Calculated properties

We ran hybrid DFT (HSE06) on C₂H₆OSe (P-1) and found that its theoretical band gap is 5.15 eV.
When Br7 Cr1 Tl4 (C2/m) is calculated with hybrid DFT (HSE06), the theoretical band gap is 0.15 eV.